[the Bethe-Salpeter equation (on r²SCAN's bands, from G0W0's gap)] K2Al2As2O7 (P-3m1), gap: G0W0: computed lowest dipole-allowed excitonic transition energy (using the G_0W_0 gap) = 5.90 eV